Calculated properties

When intermetallic MgNbIrZn (F-43m) is calculated with r2SCAN, the elastic stiffness constant C11 is 207 GPa, the elastic stiffness constant C12 is 149 GPa and the elastic stiffness constant C44 is 99.9 GPa.
We ran r2SCAN+rVV10 on the bismuth selenide BiSe2 (C2/m) and found that its elastic stiffness constant C11 is 91.1 GPa, its elastic stiffness constant C12 is 33.3 GPa, its elastic stiffness constant C13 is 17.2 GPa, its elastic stiffness constant C22 is 71.9 GPa, its elastic stiffness constant C23 is 12.0 GPa and its elastic stiffness constant C33 is 34.3 GPa.
We ran r2SCAN on PtGeTe (Pca2_1) and found that its elastic stiffness constant C11 is 249 GPa, its elastic stiffness constant C12 is 59.0 GPa, its elastic stiffness constant C13 is 57.2 GPa, its elastic stiffness constant C22 is 227 GPa, its elastic stiffness constant C23 is 52.8 GPa and its elastic stiffness constant C33 is 255 GPa.
When CaPtIn4 (Cmcm) is calculated with r2SCAN, the elastic stiffness constant C44 is 29.0 GPa, the elastic stiffness constant C55 is 44.3 GPa and the elastic stiffness constant C66 is 24.4 GPa.
We ran r2SCAN+rVV10 on La3Se2S (I4/mmm) and found that its elastic stiffness constant C11 is 126 GPa, its elastic stiffness constant C12 is 88.8 GPa, its elastic stiffness constant C13 is 22.4 GPa, its elastic stiffness constant C33 is 193 GPa, its elastic stiffness constant C44 is 18.9 GPa and its elastic stiffness constant C66 is 86.1 GPa.
We ran r2SCAN on Lu (R-3m) and found that its elastic stiffness constant C11 is 100 GPa, its elastic stiffness constant C12 is 29.4 GPa, its elastic stiffness constant C13 is 18.8 GPa, its elastic stiffness constant C33 is 87.6 GPa, its elastic stiffness constant C44 is 31.6 GPa and its elastic stiffness constant C14 is 5.6 GPa.
We ran r2SCAN on the sodium europium molybdenum oxide NaEuMo2O8 (I-4) and found that its elastic stiffness constant C11 is 141 GPa, its elastic stiffness constant C12 is 58.9 GPa, its elastic stiffness constant C13 is 44.8 GPa, its elastic stiffness constant C33 is 123 GPa, its elastic stiffness constant C44 is 31.4 GPa and its elastic stiffness constant C66 is 44.5 GPa.
We ran r2SCAN+U on SrFeAs2O8 (C2/m) and found that its elastic stiffness constant C44 is -2.4 GPa, its elastic stiffness constant C55 is 50.0 GPa, its elastic stiffness constant C66 is 7.6 GPa, its elastic stiffness constant C15 is -18.7 GPa, its elastic stiffness constant C25 is -17.1 GPa and its elastic stiffness constant C35 is -15.7 GPa.
When In7Ga2Bi2 (C2/m) is calculated with r2SCAN (remark: elastically unstable), the elastic stiffness constant C44 is -3.0 GPa, the elastic stiffness constant C55 is 6.6 GPa, the elastic stiffness constant C66 is 2.6 GPa, the elastic stiffness constant C15 is 1.5 GPa, the elastic stiffness constant C25 is 5.9 GPa and the elastic stiffness constant C35 is 0.4 GPa.
We ran r2SCAN on the zinc beryllium sulfide ZnBeS2 (Pmc2_1) and found that its elastic stiffness constant C44 is 42.0 GPa, its elastic stiffness constant C55 is 40.7 GPa and its elastic stiffness constant C66 is 45.9 GPa.
We ran r2SCAN+U on GeV3O9 (Cc) and found that its elastic stiffness constant C44 is 20.0 GPa, its elastic stiffness constant C55 is 46.9 GPa, its elastic stiffness constant C66 is 44.8 GPa, its elastic stiffness constant C15 is -12.3 GPa, its elastic stiffness constant C25 is 3.4 GPa and its elastic stiffness constant C35 is 11.5 GPa.
We ran r2SCAN+U on the magnesium niobium vanadium oxide MgNb4VO12 (P1) and found that its elastic stiffness constant C24 is 10.9 GPa, its elastic stiffness constant C25 is 5.8 GPa, its elastic stiffness constant C26 is -6.6 GPa, its elastic stiffness constant C34 is -7.3 GPa, its elastic stiffness constant C35 is -10.5 GPa and its elastic stiffness constant C36 is -0.8 GPa.
We ran r2SCAN on MgSn (R-3m) and found that its elastic stiffness constant C11 is 66.7 GPa, its elastic stiffness constant C12 is 36.5 GPa, its elastic stiffness constant C13 is 34.7 GPa, its elastic stiffness constant C33 is 109 GPa, its elastic stiffness constant C44 is 34.0 GPa and its elastic stiffness constant C14 is -5.0 GPa.
We ran r2SCAN+rVV10 on CuAs2F8 (C2/m) (remark: elastically unstable) and found that its elastic stiffness constant C11 is 45.0 GPa, its elastic stiffness constant C12 is -1.5 GPa, its elastic stiffness constant C13 is 15.2 GPa, its elastic stiffness constant C22 is 28.4 GPa, its elastic stiffness constant C23 is 2.8 GPa and its elastic stiffness constant C33 is 38.7 GPa.
When Ag2CdGeTe2Se2 (Fmm2) is calculated with r2SCAN+rVV10, the elastic stiffness constant C11 is 69.0 GPa, the elastic stiffness constant C12 is 31.2 GPa, the elastic stiffness constant C13 is 42.7 GPa, the elastic stiffness constant C22 is 72.4 GPa, the elastic stiffness constant C23 is 42.8 GPa and the elastic stiffness constant C33 is 60.5 GPa.
When the thallium vanadium fluoride Tl3VF6 (R-3m) is calculated with r2SCAN+U, the elastic stiffness constant C11 is 47.0 GPa, the elastic stiffness constant C12 is 21.8 GPa, the elastic stiffness constant C13 is 18.8 GPa, the elastic stiffness constant C33 is 39.7 GPa, the elastic stiffness constant C44 is 11.1 GPa and the elastic stiffness constant C14 is -4.9 GPa.